Crystal; Space group; Functional; Remark; Net moment per formula unit [μB]
Li3IrAl2; R3m; r2SCAN; -; 0.00
tetragonal BeCu2GeTe4; I-4; HSE06; -; 0.00
rhombohedral MnMo6; R-3; r2SCAN; -; 0.00
tetragonal MoCoLiO4; P4122; PBE+U; another spin order may be lower; 2.00
L10 FeNi; -; LDA; -; 3.02
elpasolite EuKCs2F6; -; PBE; -; 6.0
CrNbO4; Cmmm; r²SCAN+U+rVV10; -; 0.00
FeB-type MnB; -; PW91; -; 1.84
cubic Ni3Si; Pm-3m; revTPSS; -; 0.00
tetragonal Au2Pt; I4/mmm; r2SCAN; -; 0.00
orthorhombic PtBaO3; Pnma; r2SCAN; -; 0.00
orthorhombic TiGeSi; Cmcm; r2SCAN; -; 0.00